{"formula": "rosiaite-type NiSb2O6", "sg": "P-31m", "case": "at 1.5 GPa", "xc": "DFT-HSE06", "magnetic moment [μB per atom]": 0.22}
{"formula": "Ac5Zr2O12", "sg": "C2/m", "xc": "DFT-r2SCAN", "magnetic moment [μB per atom]": 0.05}
{"formula": "RbVBr3", "sg": "P63/mmc", "xc": "PBEsol0", "magnetic moment [μB per atom]": 0.60}
{"formula": "InVO4", "sg": "Cmcm", "xc": "r2SCAN+rVV10", "magnetic moment [μB per atom]": 0.00}
{"formula": "TaWCo4Al2", "sg": "P4/mmm", "xc": "OFR2", "magnetic moment [μB per atom]": 0.62}
{"formula": "MnFe4Pt3", "sg": "Pmm2", "xc": "HSEsol", "remark": "not the ground state; doubtful: this method may have relaxed the cell to another structure than the given one", "magnetic moment [μB per atom]": 2.30}
{"formula": "Zr2(BO4)(PO4)", "sg": "I-4m2", "xc": "DFT-r2SCAN", "magnetic moment [μB per atom]": 0.00}
{"formula": "MnNi7", "sg": "Fm-3m", "xc": "DFT-r2SCAN", "magnetic moment [μB per atom]": 1.07}